Calculated properties

PBEsol+SOC run on B2 plutonium monosulphide finished: DOS within ~0.2 eV of E_F = 1.696 states/eV per atom, largest on-site spin moment = 5.173 μ_B, largest single-atom μ_orb (magnitude) = 2.107 μ_B